| Compound | Symmetry | Functional | Result |
|---|---|---|---|
| MgRh₂In₂ | P4/mbm, #127 | r2SCAN | field gradient Vzz (Mg) 2.67 ×10²¹ V/m²; field gradient's asymmetry (Mg) 0.00; quadrupole coupling size (Mg) 12.8 MHz; highest NQR line (Mg) 3.85 MHz; field gradient Vzz (Rh) 1.84 ×10²¹ V/m²; field gradient's asymmetry (Rh) 0.88 |
| HfCuSi | Pnma, #62 | r2SCAN | volume 15.0 Å³/atom |